Simulation summary

- Fe2SeS3 [Pm]: DFT (r2SCAN) (remark: signs depend on the cell's orientation) piezoelectric modulus d11 -0.1 pC/N, piezoelectric modulus d12 -0.5 pC/N, piezoelectric modulus d13 -0.1 pC/N, piezoelectric modulus d15 0.3 pC/N, piezoelectric modulus d24 0.5 pC/N, piezoelectric modulus d26 -0.4 pC/N
- Sn4Se3S [Pm]: r2SCAN+rVV10 and r2SCAN (remark: signs depend on the cell's orientation) piezoelectric modulus d31 -6.4 pC/N, piezoelectric modulus d32 0.9 pC/N, piezoelectric modulus d33 7.9 pC/N, piezoelectric modulus d35 1.1 pC/N
- AgAuCr2Se4 [P-6m2, #187]: r2SCAN and PBEsol+U (remark: signs depend on the cell's orientation) piezoelectric modulus d22 0.6 pC/N
- monoclinic Cu2SiS3: DFT (r2SCAN) (remark: signs depend on the cell's orientation) piezoelectric modulus d11 -1.2 pC/N, piezoelectric modulus d12 0.1 pC/N, piezoelectric modulus d13 0.5 pC/N, piezoelectric modulus d15 1.4 pC/N, piezoelectric modulus d24 -0.9 pC/N, piezoelectric modulus d26 -0.8 pC/N
- BiCrSnO6 [P42nm, #102]: r2SCAN+U and HSE06 (remark: signs depend on the cell's orientation) piezoelectric modulus d15 0.4 pC/N, piezoelectric modulus d31 0.3 pC/N, piezoelectric modulus d33 -0.4 pC/N
- AlSiCN [P3m1]: DFT (r2SCAN) (remark: signs depend on the cell's orientation) piezoelectric modulus d15 2.2 pC/N, piezoelectric modulus d22 0.4 pC/N, piezoelectric modulus d31 1.1 pC/N, piezoelectric modulus d33 -2.6 pC/N